Compound  Symmetry  Theory  Result
SrY12Co6  Im-3  r²SCAN  magnetic moment on the yttrium atom -0.11 Bohr magnetons; magnetic moment on the strontium atom 0.14 Bohr magnetons; magnetic moment on the cobalt atom 0.93 Bohr magnetons
O6 Pd2 Rh1  P4<sub>2</sub>/mnm  r²SCAN  magnetic moment on the palladium atom 0.10 Bohr magnetons; magnetic moment on the rhodium atom 0.57 Bohr magnetons